| compound | space group | system | method | result |
|---|---|---|---|---|
| Mo3SnS6Se2 | P3m1, No. 156 | - | HSE06+D3(BJ) | formation energy -0.7 eV per atom |
| Ga2S2Te | R-3m, No. 166 | 2D sheet, layer count 2 | DFT (LDA) | cleavage energy 0.2 J/m² |